CaIn5 in No. 71 | DFT (r2SCAN) | ε″ (interband, 3 eV): 5.8 | ε″ (interband, 5 eV): 2.8
ScMgCo4 in No. 216 | DFT (r2SCAN) | ε″ (interband, 3 eV): 12 | ε″ (interband, 5 eV): 6.7
Ru2SnP in No. 59 | DFT (r2SCAN) | ε″ (interband, 3 eV): 13 | ε″ (interband, 5 eV): 14
NiPdZnIn in No. 216 | DFT (r2SCAN) | ε″ (interband, 3 eV): 8.2 | ε″ (interband, 5 eV): 11
ScPd9Zn2 in No. 123 | DFT (r2SCAN) | ε″ (interband, 3 eV): 11 | ε″ (interband, 5 eV): 6.1
MgZrPt2Zn2 in No. 164 | DFT (r2SCAN) | ε″ (interband, 0.5 eV): 78 | ε″ (interband, 0.75 eV): 41 | ε″ (interband, 1 eV): 24 | ε″ (interband, 1.25 eV): 21 | ε″ (interband, 1.5 eV): 18 | ε″ (interband, 2 eV): 17
Ba2NiRh3Sn4 in No. 115 | DFT (r2SCAN) | ε″ (interband, 3 eV): 6.2 | ε″ (interband, 5 eV): 6.0
Hf4InC2Te in No. 187 | DFT (r2SCAN) | ε″ (interband, 0.5 eV): 43 | ε″ (interband, 0.75 eV): 44 | ε″ (interband, 1 eV): 34 | ε″ (interband, 1.25 eV): 29 | ε″ (interband, 1.5 eV): 19 | ε″ (interband, 2 eV): 14
ScHf3Sn2C2 in P3m1 | DFT (r2SCAN) | ε″ (interband, 3 eV): 13 | ε″ (interband, 5 eV): 11
SrScIn4O8 in No. 160 | DFT (r2SCAN) | ε″ (interband, 0.5 eV): 0.00 | ε″ (interband, 0.75 eV): 0.00 | ε″ (interband, 1 eV): 0.00 | ε″ (interband, 1.25 eV): 3.0 | ε″ (interband, 1.5 eV): 3.4 | ε″ (interband, 2 eV): 0.53
SrMgAgZn in R3m | DFT (r2SCAN) | ε″ (interband, 0.5 eV): 71 | ε″ (interband, 0.75 eV): 23 | ε″ (interband, 1 eV): 13 | ε″ (interband, 1.25 eV): 11 | ε″ (interband, 1.5 eV): 11 | ε″ (interband, 2 eV): 6.9
Y5HfP6 in No. 12 | DFT (r2SCAN) | ε″ (interband, 0.5 eV): 3.2 | ε″ (interband, 0.75 eV): 0.89 | ε″ (interband, 1 eV): 0.45 | ε″ (interband, 1.25 eV): 2.9 | ε″ (interband, 1.5 eV): 7.1 | ε″ (interband, 2 eV): 9.6
LaRhPb in No. 189 | DFT (r2SCAN) | ε″ (interband, 3 eV): 15 | ε″ (interband, 5 eV): 9.8
ScPtZn2 in No. 59 | DFT (r2SCAN) | ε″ (interband, 0.5 eV): 21 | ε″ (interband, 0.75 eV): 13 | ε″ (interband, 1 eV): 11 | ε″ (interband, 1.25 eV): 13 | ε″ (interband, 1.5 eV): 21 | ε″ (interband, 2 eV): 24
HgSnBi2 in No. 166 | r²SCAN+rVV10 | ε″ (interband, 3 eV): 4.0 | ε″ (interband, 5 eV): 1.5
CsNi2F6 in No. 227 | r²SCAN+U | ε″ (interband, 0.5 eV): 13 | ε″ (interband, 0.75 eV): 3.5 | ε″ (interband, 1 eV): 1.8 | ε″ (interband, 1.25 eV): 0.45 | ε″ (interband, 1.5 eV): 0.07 | ε″ (interband, 2 eV): 0.30
Zr6C4P in No. 63 | DFT (r2SCAN) | ε″ (interband, 3 eV): 13 | ε″ (interband, 5 eV): 9.4
Sr4MgNb3O12 in No. 229 | DFT (r2SCAN) | ε″ (interband, 3 eV): 0.05 | ε″ (interband, 5 eV): 4.0
NbNi2TeSe2 in No. 11 | r²SCAN+rVV10 | ε″ (interband, 3 eV): 11 | ε″ (interband, 5 eV): 6.6
Rh2AuBe3 in No. 123 | DFT (r2SCAN) | ε″ (interband, 3 eV): 12 | ε″ (interband, 5 eV): 6.5
Sc7Rh2Se2 in No. 44 | DFT (r2SCAN) | ε″ (interband, 0.5 eV): 53 | ε″ (interband, 0.75 eV): 41 | ε″ (interband, 1 eV): 35 | ε″ (interband, 1.25 eV): 27 | ε″ (interband, 1.5 eV): 18 | ε″ (interband, 2 eV): 12
Pd4CuIn3 in P4/mmm | DFT (r2SCAN) | ε″ (interband, 0.5 eV): 26 | ε″ (interband, 0.75 eV): 56 | ε″ (interband, 1 eV): 19 | ε″ (interband, 1.25 eV): 17 | ε″ (interband, 1.5 eV): 12 | ε″ (interband, 2 eV): 7.5
Ni2PtAl in No. 123 | DFT (r2SCAN) | ε″ (interband, 3 eV): 12 | ε″ (interband, 5 eV): 6.1
SrYNi2P2 in No. 194 | DFT (r2SCAN) | ε″ (interband, 0.5 eV): 23 | ε″ (interband, 0.75 eV): 35 | ε″ (interband, 1 eV): 22 | ε″ (interband, 1.25 eV): 10 | ε″ (interband, 1.5 eV): 10 | ε″ (interband, 2 eV): 12
Sc2BiS in No. 160 | DFT (r2SCAN) | ε″ (interband, 3 eV): 11 | ε″ (interband, 5 eV): 6.9
L21 Cu2ZnAl in No. 225 | DFT (r2SCAN) | ε″ (interband, 3 eV): 18 | ε″ (interband, 5 eV): 5.1
LaHfNi2Al4 in Amm2 | DFT (r2SCAN) | ε″ (interband, 0.5 eV): 38 | ε″ (interband, 0.75 eV): 33 | ε″ (interband, 1 eV): 33 | ε″ (interband, 1.25 eV): 35 | ε″ (interband, 1.5 eV): 30 | ε″ (interband, 2 eV): 23
Sc6MgSn in No. 123 | DFT (r2SCAN) | ε″ (interband, 0.5 eV): 67 | ε″ (interband, 0.75 eV): 47 | ε″ (interband, 1 eV): 33 | ε″ (interband, 1.25 eV): 25 | ε″ (interband, 1.5 eV): 20 | ε″ (interband, 2 eV): 12
YPdGe2 in R-3m | DFT (r2SCAN) | ε″ (interband, 0.5 eV): 29 | ε″ (interband, 0.75 eV): 22 | ε″ (interband, 1 eV): 22 | ε″ (interband, 1.25 eV): 21 | ε″ (interband, 1.5 eV): 18 | ε″ (interband, 2 eV): 19
MgNiRh2C in P4/mmm | DFT (r2SCAN) | ε″ (interband, 0.5 eV): 41 | ε″ (interband, 0.75 eV): 49 | ε″ (interband, 1 eV): 42 | ε″ (interband, 1.25 eV): 44 | ε″ (interband, 1.5 eV): 34 | ε″ (interband, 2 eV): 25
MgRh4B4 in No. 137 | DFT (r2SCAN) | ε″ (interband, 3 eV): 16 | ε″ (interband, 5 eV): 7.0
PdPtZn in No. 107 | DFT (r2SCAN) | ε″ (interband, 0.5 eV): 36 | ε″ (interband, 0.75 eV): 24 | ε″ (interband, 1 eV): 19 | ε″ (interband, 1.25 eV): 19 | ε″ (interband, 1.5 eV): 18 | ε″ (interband, 2 eV): 15